Simulation summary

compound; space group; system; functional; result
In2(CN2)3; R-3c; nitrogen-on-indium antisite; r²SCAN with HSE06 band edges; "zero-phonon transition energy for hole capture by the q = -1 defect 1.88 eV; lattice reorganization energy λ (h⁺ capture, initial q = -1) 0.80 eV; avg. phonon energy (h⁺ capture at q = -1) 104 meV; classical barrier height Eb for nonradiative h⁺ capture at q = -1 0.37 eV; luminescence band maximum for radiative capture of a hole by the defect with charge -1 1.08 eV; emission bandwidth at 300 K for hole capture by a center of charge -1 0.69 eV"
Rh2Cu2Zn2Ge; I4/mmm; -; r²SCAN+rVV10; "G 68 GPa; modulus of elasticity in tension 181 GPa"
MnAl2Si; P63/mmc; (10-11) facet, Al-terminated, with AlSi beneath; DFT (r2SCAN); work function Φ 4.4 eV
Nb2CuAs; P21/m; -; DFT (r2SCAN); "ε2 at 3 eV excluding the intraband (Drude) term 17; ε2 at 5 eV excluding the intraband (Drude) term 12"